{"compound": "Fe2Ba3O6", "space_group": "R-3, No. 148", "method": "r2SCAN+U", "average volume per atom [A^3/atom]": 18.4}
{"compound": "GeCl(0001) slab", "space_group": "R-3m, No. 166", "method": "r2SCAN+D4", "surface ionization potential [eV]": 6.33}
{"compound": "ordered Ba0.5Sr0.5Ge2As2", "space_group": "P2/m, No. 10", "method": "r2SCAN+rVV10+SOC", "formation energy [eV atom⁻¹]": -0.47}
{"compound": "NiCo2Mn3P6O24", "space_group": "P1, No. 1", "method": "HSE06", "calculated Eg (direct) [eV]": 1.69}
{"compound": "m-HfO2", "system": "O interstitial (O_i), under the most favorable growth conditions for the defect", "method": "r2SCAN with HSE06 band edges", "formation energy in the +2 charge state with the Fermi level at the valence band maximum [eV]": 1.33, "formation energy in the +1 charge state with the Fermi level at the valence band maximum [eV]": 1.94, "formation energy in the 0 charge state with the Fermi level at the valence band maximum [eV]": 2.94, "formation energy in the -1 charge state with the Fermi level at the valence band maximum [eV]": 5.54, "formation energy in the -2 charge state with the Fermi level at the valence band maximum [eV]": 7.58}
{"compound": "Al3NAs2", "space_group": "I-4m2, No. 119", "system": "(001) plane strained biaxially by +1.5%", "method": "r2SCAN", "total energy per atom referenced to zero strain [meV per atom]": 3.843, "average in-plane stress (tensile positive) [GPa]": 2.301}
{"compound": "MgCaGe", "space_group": "Pnma, No. 62", "system": "Ca vacancy (VCa), under the most favorable growth conditions for the defect", "method": "r2SCAN with HSE06 band edges", "defect formation enthalpy with the Fermi energy at midgap [eV]": 0.88}
{"compound": "Ga2Mn", "space_group": "P4/mmm, No. 123", "method": "r2SCAN", "maximum on-site magnetic moment [μB]": 3.45, "μ_0M_s [T]": 0.00, "magnitude of the spin polarization at the Fermi level [%]": 0.00, "min(E_non-FM) − EFM [meV per magnetic atom]": -6}
{"compound": "PbSrBa2Se4", "space_group": "P2/m, No. 10", "method": "r2SCAN", "lowest ω_opt(Γ) (< 0 if imaginary) [cm^-1]": 32.00, "one-third of the trace of the high-frequency dielectric tensor": 5.980, "long-wavelength index of refraction (isotropic average)": 2.445}
{"compound": "ZrGaSe", "space_group": "P4/nmm, No. 129", "method": "r2SCAN+rVV10", "formation energy [eV atom⁻¹]": -1.11}
{"compound": "YOBr/MoSTe van der Waals heterostructure", "method": "HSE06 with r2SCAN's spin-orbit shift", "calculated energy gap of MoSTe [eV]": 1.49, "calculated energy gap of YOBr [eV]": 5.89}
{"compound": "Fr2AsOCl4F", "space_group": "I4mm", "system": "-2.4% uniaxial strain along [001]", "method": "r2SCAN", "calculated Eg (direct) [eV]": 2.361}
{"compound": "Ti2PbO6", "space_group": "C2/m, No. 12", "system": "Al-for-Ti substitution (AlTi), in equilibrium with the competing phases the host would decompose into", "method": "r2SCAN with HSE06 band edges", "formation energy in the -1 charge state with the Fermi level at the valence band maximum [eV]": 2.07}
{"compound": "SrGeTeO6", "space_group": "P312, No. 149", "method": "r2SCAN with independent particles and HSE06's gap, where absorption reaches 1 per μm", "remark": "by direct transitions alone, 0.40 eV above the indirect gap", "photon energy at α = 1 × 10⁴ cm⁻¹ [eV]": 5.65}
{"compound": "Nb2O14S3", "space_group": "Pna21, No. 33", "system": "O vacancy (VO), 4a site (0.12, 0.65, 0.23), most favorable growth conditions for the defect", "method": "r2SCAN with HSE06 band edges", "defect formation enthalpy with the Fermi energy at midgap [eV]": 1.12}
{"compound": "BaRuN3", "space_group": "Cmcm", "method": "r2SCAN", "DOS within ~0.2 eV of EF [states/eV per atom]": 0.307}